Simulation summary

(SF3)(BF4) (P23, cubic) by r2SCAN+rVV10 → formation energy from the elements -2.4 eV atom⁻¹; vs observed: (SF3)(BF4) (phase not stated): formation enthalpy = -2025 kJ/mol (298 K)